Computed values

1. CuHf2LaP4 in Cmcm: r²SCAN interband ε2 (0.5 eV) 18, interband ε2 (0.75 eV) 16, interband ε2 (1 eV) 9.0, interband ε2 (1.25 eV) 9.2, interband ε2 (1.5 eV) 8.5, interband ε2 (2 eV) 21
2. fcc Hg in Fm-3m, (331) surface: r²SCAN (remark: perhaps lowered by a distortion) surface energy 0.2 J/m²
3. AgAu in Pmmn: r²SCAN interband ε2 (3 eV) 5.8, interband ε2 (5 eV) 4.2
4. Co9MnTa2 in P4/mmm: r²SCAN colour CIELAB (L*) 81, colour CIELAB (a*) 1, colour CIELAB (b*) -2, colour CIELAB (C*) 2
5. CuGeAsSe in R3m: r²SCAN magnetic moment 0.0 μB per atom
6. Ta3VMn2 in P4/mmm: r²SCAN shear modulus 106 GPa, Young's modulus 272 GPa, Poisson ratio 0.29, density 13.3 g/cm³, hydrostatic bulk modulus 212 GPa, universal anisotropy index 0.17
7. TiNaO2 in C2/m: r2SCAN+U bulk modulus 114 GPa
8. Sr6YAl(BO3)6 in R-3, Zr on Y's site: HSE06 transition level above valence band (+1/0) 5.23 eV, transition level below conduction band (+1/0) 1.59 eV, transition level above valence band (0/-1) 6.04 eV, transition level below conduction band (0/-1) 0.79 eV, transition level above valence band (-1/-2) 6.15 eV, transition level below conduction band (-1/-2) 0.67 eV